First-principles data

MgSiP₂ (Pna2₁) was studied in r2SCAN, where its slope of Eg versus pressure equals -11.1 meV/GPa, its calculated volumetric deformation potential of the energy gap equals 0.87 eV, its calculated rate of change of the minimum vertical gap with the natural logarithm of volume equals 1.68 eV and its bulk modulus equals 78.3 GPa.